Simulation summary

When CuRh2O4 (I41/amd) is calculated with DFT-r2SCAN, the C11 is 312 GPa, the C12 is 168 GPa, the C13 is 144 GPa, the C33 is 166 GPa, the C44 is 40.4 GPa and the C66 is 57.5 GPa.